Calculated properties

Task: estimate the DFT (r2SCAN) result for Sc4Ir2Au (space group No. 166).
Answer: mean Bader charge on scandium atoms 1.57 e, mean Bader charge on iridium atoms -2.42 e and mean Bader charge on gold atoms -1.45 e

Q: What does DFT (r2SCAN) give for Sc4CON2 (space group No. 139)?
A: The mean Bader charge on scandium atoms is 1.84 e, the mean Bader charge on carbon atoms is -2.11 e, the mean Bader charge on oxygen atoms is -1.48 e and the mean Bader charge on nitrogen atoms is -1.89 e.

Q: What does r2SCAN+U give for Li7W5O16 (space group No. 1)?
A: The mean Bader charge on lithium atoms is 0.90 e, the mean Bader charge on tungsten atoms is 2.80 e and the mean Bader charge on oxygen atoms is -1.27 e.

Task: estimate the DFT (r2SCAN) result for Hf2NiB2 (space group No. 65).
Answer: mean Bader charge on hafnium atoms 1.61 e, mean Bader charge on nickel atoms -0.94 e and mean Bader charge on boron atoms -1.14 e